BaRhAgIn2 in I4mm | SevenNet-0 (machine-learned potential) (remark: doubtful: it relaxed to a cell whose proportions differ from the given one's by over 8%) | volume of the conventional unit cell: 267.4 Å³ | number of formula units Z: 2
RbAlS2 in No. 15 | PET-MAD-S 1.6+D3(BJ) (machine-learned potential) | volume of the conventional unit cell (Z = 4): 441.3 Å³
CaZnIn in Pnma | r2SCAN+rVV10 | unit cell volume (12 atoms): 279.1 Å³
ZrSb2 in I4/mcm | PBEsol | conventional cell volume: 282.3 Å³ | number of formula units Z: 4
In2TeSe in No. 8 | r2SCAN+D3(BJ) | cell volume V: 525.9 Å³ | number of formula units Z: 4
Sr3SeTe2 in No. 71 | HSE06 | cell volume (Z = 2): 423.2 Å³
CrMn6SnN2 in No. 123 | r²SCAN | unit-cell volume (Z = 1): 131.7 Å³ | volume per atom: 13.17 Å³
Zn7S5Se2 in No. 119 | Stillinger-Weber (force field) | cell volume V (28 atoms): 580.7 Å³ | volume per atom: 20.74 Å³
MoPt2-type VPt2 | r²SCAN | cell volume (6 atoms): 86.43 Å³ | volume per atom: 14.40 Å³
NaLi2GaP2 in No. 26 | r2SCAN+rVV10 | unit-cell volume (12 atoms): 199.6 Å³
LuCuZnAsP in No. 156 | r²SCAN | unit-cell volume (5 atoms): 89.80 Å³
alpha-Sn in Fd-3m | PBE0 | unit cell volume (8 atoms): 280.4 Å³
LiAl3Cu12 in Im-3m | r²SCAN | volume of the conventional unit cell: 383.5 Å³ | number of formula units Z: 2
KLi3U4O12 in No. 204 | r2SCAN+U | cell volume: 536.4 Å³ | number of atoms in the cell: 40
CuZn3O3 in No. 25 | r²SCAN | cell volume V (77 atoms): 908.6 Å³
Ta4TiW5 in No. 123 | PBEsol | volume of the unit cell (10 atoms): 163.1 Å³